Simulation summary

Within r2SCAN and r2SCAN+rVV10, BaCuPS4 (I-4) is found to have a refractive indices for light polarised (across c) of 2.358 and a refractive indices for light polarised (along c) of 2.165. Within r²SCAN, O9Pb3TiZr2 (Cm) is found to have a refractive indices for light polarised (at θ = 70° from z and φ = 180° from x) of 2.308, a refractive indices for light polarised (at θ = 20° from z and φ = 0° from x) of 2.402 and a refractive indices for light polarised (along b) of 2.417. Within r2SCAN and r2SCAN+rVV10, ZrSeS (P3m1) is found to have a refractive indices for light polarised (across c) of 3.384 and a refractive indices for light polarised (along c) of 2.374. Within r²SCAN, GeNaNd3S7 (P63) is found to have a refractive indices for light polarised (across c) of 2.535 and a refractive indices for light polarised (along c) of 2.566. Within r²SCAN, BaBiNa (P-62m) is found to have a refractive indices for light polarised (across c) of 3.071 and a refractive indices for light polarised (along c) of 3.114. B2Ge2O5 (P1) was studied in r²SCAN, where its refractive indices for light polarised (at θ = 69° from z and φ = −117° from x) equals 1.884, its refractive indices for light polarised (at θ = 82° from z and φ = −24° from x) equals 1.914 and its refractive indices for light polarised (at θ = 22° from z and φ = 86° from x) equals 1.930. In2S2Te2Zn (P1) was studied in r²SCAN, where its refractive indices for light polarised (at θ = 84° from z and φ = −9° from x) equals 2.612, its refractive indices for light polarised (at θ = 50° from z and φ = −105° from x) equals 2.682 and its refractive indices for light polarised (at θ = 41° from z and φ = 88° from x) equals 2.798.